Calculated properties

La2Ni5B4 (C2/m) by r2SCAN meta-GGA => energy above the ground-state hull 3 meV/atom, atomisation energy per atom 5.56 eV atom⁻¹, D(EF) 0.42 per eV per atom, bare Sommerfeld coefficient 10.9 mJ/(mol K²), density 7.34 g/cm^3
YMn4Ga4Al4 (I4/mmm) by r2SCAN meta-GGA => energy above the ground-state hull 53 meV/atom, atomisation energy per atom 3.62 eV atom⁻¹, D(EF) 0.46 per eV per atom, bare Sommerfeld coefficient 14.2 mJ/(mol K²), density 5.70 g/cm^3
Y2NiIrGa4 (Amm2) by r2SCAN meta-GGA => energy above the ground-state hull 15 meV/atom, atomisation energy per atom 4.69 eV atom⁻¹, D(EF) 0.47 per eV per atom, bare Sommerfeld coefficient 8.80 mJ/(mol K²), density 8.26 g/cm^3, ΔEf with SOC -0.763 eV atom⁻¹
PuAgGa (P-6m2) by r2SCAN meta-GGA => energy above the ground-state hull 0.0 meV/atom, atomisation energy per atom 3.34 eV atom⁻¹, D(EF) 0.63 per eV per atom, bare Sommerfeld coefficient 4.47 mJ/(mol K²), density 11.32 g/cm^3, ΔEf with SOC -0.341 eV atom⁻¹
Ni3Cu (Pmmn) by r2SCAN meta-GGA => energy above the ground-state hull 67 meV/atom, atomisation energy per atom 4.40 eV atom⁻¹, D(EF) 0.86 per eV per atom, bare Sommerfeld coefficient 8.16 mJ/(mol K²), density 9.27 g/cm^3
Cs2Au3Tl (Pmma) by r2SCAN meta-GGA => energy above the ground-state hull 0.0 meV/atom, atomisation energy per atom 2.62 eV atom⁻¹, D(EF) 0.06 per eV per atom, bare Sommerfeld coefficient 0.90 mJ/(mol K²), density 9.26 g/cm^3, ΔEf with SOC -0.326 eV atom⁻¹
ZnAm6Si2S14 (P3) by r2SCAN meta-GGA => energy above the ground-state hull 15 meV/atom, atomisation energy per atom 4.44 eV atom⁻¹, D(EF) 0.43 per eV per atom, bare Sommerfeld coefficient 23.2 mJ/(mol K²), density 6.74 g/cm^3, ΔEf with SOC -1.614 eV atom⁻¹
SrSc2Zn9 (R-3m) by r2SCAN meta-GGA => energy above the ground-state hull 28 meV/atom, atomisation energy per atom 2.24 eV atom⁻¹, D(EF) 0.54 per eV per atom, bare Sommerfeld coefficient 15.4 mJ/(mol K²), density 6.14 g/cm^3
SrCu9Ge4 (I4/mcm) by r2SCAN meta-GGA => energy above the ground-state hull 0.0 meV/atom, atomisation energy per atom 3.91 eV atom⁻¹, D(EF) 0.18 per eV per atom, bare Sommerfeld coefficient 5.9 mJ/(mol K²), density 7.87 g/cm^3
Y6Co2Sb (Immm) by r2SCAN meta-GGA => energy above the ground-state hull 56 meV/atom, atomisation energy per atom 4.41 eV atom⁻¹, D(EF) 0.55 per eV per atom, bare Sommerfeld coefficient 11.70 mJ/(mol K²), density 5.54 g/cm^3, ΔEf with SOC -0.331 eV atom⁻¹
HfMoIr6 (P4/mmm) by r2SCAN meta-GGA => energy above the ground-state hull 0.0 meV/atom, atomisation energy per atom 7.46 eV atom⁻¹, D(EF) 0.33 per eV per atom, bare Sommerfeld coefficient 6.32 mJ/(mol K²), density 19.93 g/cm^3, ΔEf with SOC -0.610 eV atom⁻¹
LaPdSn2 (Cmcm) by r2SCAN meta-GGA => energy above the ground-state hull 0.0 meV/atom, atomisation energy per atom 4.49 eV atom⁻¹, D(EF) 0.42 per eV per atom, bare Sommerfeld coefficient 3.92 mJ/(mol K²), density 7.90 g/cm^3, ΔEf with SOC -0.849 eV atom⁻¹
YMg2Ni9 (R-3m) by r2SCAN meta-GGA => energy above the ground-state hull 0.0 meV/atom, atomisation energy per atom 4.35 eV atom⁻¹, D(EF) 0.66 per eV per atom, bare Sommerfeld coefficient 18.8 mJ/(mol K²), density 7.08 g/cm^3
Y3RuAl3 (C2/m) by r2SCAN meta-GGA => energy above the ground-state hull 71 meV/atom, atomisation energy per atom 4.71 eV atom⁻¹, D(EF) 0.63 per eV per atom, bare Sommerfeld coefficient 10.43 mJ/(mol K²), density 4.68 g/cm^3
ScZr2Pd (I4/mmm) by r2SCAN meta-GGA => energy above the ground-state hull 72 meV/atom, atomisation energy per atom 5.26 eV atom⁻¹, D(EF) 1.03 per eV per atom, bare Sommerfeld coefficient 9.68 mJ/(mol K²), density 6.72 g/cm^3
Y6Co2Bi (Immm) by r2SCAN meta-GGA => energy above the ground-state hull 59 meV/atom, atomisation energy per atom 4.32 eV atom⁻¹, D(EF) 0.55 per eV per atom, bare Sommerfeld coefficient 11.61 mJ/(mol K²), density 6.04 g/cm^3, ΔEf with SOC -0.260 eV atom⁻¹
Mn3VS8 (P63mc) by r2SCAN meta-GGA => energy above the ground-state hull 70 meV/atom, atomisation energy per atom 3.94 eV atom⁻¹, D(EF) 0.33 per eV per atom, bare Sommerfeld coefficient 9.5 mJ/(mol K²), density 3.62 g/cm^3
LaIrGa5 (P4/mmm) by r2SCAN meta-GGA => energy above the ground-state hull 64 meV/atom, atomisation energy per atom 4.19 eV atom⁻¹, D(EF) 0.30 per eV per atom, bare Sommerfeld coefficient 4.90 mJ/(mol K²), density 8.27 g/cm^3, ΔEf with SOC -0.580 eV atom⁻¹
TaFe2Al5 (I4/mmm) by r2SCAN meta-GGA => energy above the ground-state hull 60 meV/atom, atomisation energy per atom 4.65 eV atom⁻¹, D(EF) 0.36 per eV per atom, bare Sommerfeld coefficient 6.72 mJ/(mol K²), density 6.31 g/cm^3, ΔEf with SOC -0.244 eV atom⁻¹
SrRuPdSn2 (P4/nmm) by r2SCAN meta-GGA => energy above the ground-state hull 71 meV/atom, atomisation energy per atom 4.24 eV atom⁻¹, D(EF) 0.54 per eV per atom, bare Sommerfeld coefficient 6.30 mJ/(mol K²), density 7.73 g/cm^3, ΔEf with SOC -0.500 eV atom⁻¹
MgZn2-type CaCd2 by r2SCAN meta-GGA => energy above the ground-state hull 0.0 meV/atom, atomisation energy per atom 1.78 eV atom⁻¹, D(EF) 0.42 per eV per atom, bare Sommerfeld coefficient 2.97 mJ/(mol K²), density 5.89 g/cm^3
V8Ru (I4/mmm) by r2SCAN meta-GGA => energy above the ground-state hull 3 meV/atom, atomisation energy per atom 5.02 eV atom⁻¹, D(EF) 1.28 per eV per atom, bare Sommerfeld coefficient 27.27 mJ/(mol K²), density 7.12 g/cm^3
KV2S3 (Cmcm) by r2SCAN meta-GGA => energy above the ground-state hull 50 meV/atom, atomisation energy per atom 4.48 eV atom⁻¹, D(EF) 0.05 per eV per atom, bare Sommerfeld coefficient 0.66 mJ/(mol K²), density 3.07 g/cm^3
MoPd5Ag2 (I4/mmm) by r2SCAN meta-GGA => energy above the ground-state hull 31 meV/atom, atomisation energy per atom 4.04 eV atom⁻¹, D(EF) 0.60 per eV per atom, bare Sommerfeld coefficient 11.28 mJ/(mol K²), density 11.32 g/cm^3